DFT results

Ca3Pd20Ge6 (Fm-3m) / r2SCAN / density: 9.30 g/cm³ / energy above competing phases: -13 meV/atom / cohesive energy: 4.44 eV/atom / states at Fermi level: 0.38 per eV per atom
amorphous germanium-tellurium-selenium (29 at.% Ge, 61 at.% Te and 10 at.% Se) / r²SCAN+rVV10 (remark: a learned potential made the glass) / density: 5.224 g/cm³ / Young's modulus: 19.477 GPa / mean coordination: 2.650 / mean bond length: 2.637 Å / formation energy: 0.026 eV/atom
amorphous Hf59Ta31Sc10 oxide / r²SCAN+rVV10 (remark: a learned potential made the glass) / density: 8.521 g/cm³ / Young's modulus: 132.341 GPa / mean coordination of the cations: 6.227 / mean bond length: 2.074 Å / formation energy: -3.499 eV/atom
LaVS4 (No. 88) / r2SCAN / density: 3.702 g/cm³ / mean distance to the nearest neighbour: 2.291 Å / lattice constant a: 6.240 Å / lattice constant c: 14.66 Å / mean distance from the S site to its first shell of neighbours: 2.154 Å